DFT results

When Y₄GaTeS₂ [P2/m, No. 10] is calculated with r2SCAN, the Y 4d partial density of states at the Fermi level per eV per Y atom is 0.60, the Ga 4s partial density of states at the Fermi level per eV per Ga atom is 0.005, the Ga 4p partial density of states at the Fermi level per eV per Ga atom is 0.44, the Te 5s partial density of states at the Fermi level per eV per Te atom is 0.005, the Te 5p partial density of states at the Fermi level per eV per Te atom is 0.085 and the S 3p partial density of states at the Fermi level per eV per S atom is 0.059.

We ran r2SCAN on HgP [C2/m] and found that its heat of formation is 0.1 eV per atom.

We ran r2SCAN+rVV10 on LuWN2 [P-1] and found that its rigidity modulus is 171 GPa and its Young's modulus E is 425 GPa.

We ran isotropic Eliashberg theory in r2SCAN on YSc₂ZrTiN₅ [R3m, No. 160] (spin-orbit: if heavy) and found that its superconducting critical temperature T_c (isotropic Migdal–Eliashberg, r2SCAN, with any spin–orbit coupling correction) is 2.4 K.